Simulation summary

Within AM05, KBr2 (C2/m) (+1.5% (100) biaxial strain) is found to have an E_strain of 0.707 meV atom⁻¹ and an average of the two in-plane principal stresses (tension taken as positive) of 0.168 GPa.

Within SOGGA, Si5Ge6C (P3m1) (+1.5% uniaxial strain parallel to [0001]) is found to have an E_strain of 2.382 meV atom⁻¹ and a uniaxial stress (tension positive) of 2.609 GPa.